{"compound": "In₇GaTe₄Se₁₆", "space_group": "I4̄, #82", "method": "r²SCAN+rVV10", "total spin moment per formula unit [μB]": 0.00}
{"compound": "LiVPO₄", "space_group": "Cmcm, #63", "method": "r²SCAN+U", "total spin moment per formula unit [μB]": 0.00}